Simulation summary

Pt<sub>2</sub>NiAl (P4/mmm) | PBEsol+DMFT | electronic heat capacity coefficient: 15.684 mJ/(mol K²)
Nb4W (I4/m) | PBEsol+DMFT | electronic heat capacity coefficient: 15.235 mJ/(mol K²)